| Formula | Symmetry | Method | Product of resistivity and electron mean free path along the least favourable axis [×10⁻¹⁶ Ω m²] |
|---|---|---|---|
| ScTiNb | P4/nmm | r2SCAN | 53.9 |